DFT results

According to DFT-HSE06, CaTl2SiSe4 in I-42m has an atomic volume of 28.7 Å3/atom. According to DFT-r2SCAN, MnBe2P2 in Pnnm has a crystal density of 3.31 g/cm³, an energy relative to the most stable decomposition products of -12 meV per atom and a cohesive energy of the solid of 3.94 eV atom⁻¹. According to r2SCAN with HSE06 band edges, a substitutional carbon impurity at the oxygen site (CO) in hafnium oxide (HfO2) in Pca21 (site 4a at 0.23 0.96 0.75) has an unpaired-spin count for q = +4 of 0.00, an unpaired-spin count for q = +2 of 0.00, an unpaired-spin count for q = +1 of 1, an unpaired-spin count for q = 0 of 0.00, an unpaired-spin count for q = -1 of 1 and an unpaired-spin count for q = -2 of 0.00. According to r2SCAN+rVV10, Sn4SF6 in Cmc21 has an electron effective mass m* of 1.90 m_e.